Simulation summary

crystal & functional & result \\
\hline
Pnma Ca3AsN(001)/Fd-3m Si(110) junction, lattice match 2 & r2SCAN+rVV10 with HSE06 band edges & valence-band offset (Ca3AsN minus Si) 0.157 eV; conduction-band offset (Ca3AsN minus Si) 0.672 eV \\
Fm-3m Li2Te(110)/P42/mnm SnO2(100) junction & r2SCAN+rVV10 with HSE06 band edges & valence-band offset (Li2Te minus SnO2) 2.31 eV; conduction-band offset (Li2Te minus SnO2) 2.38 eV \\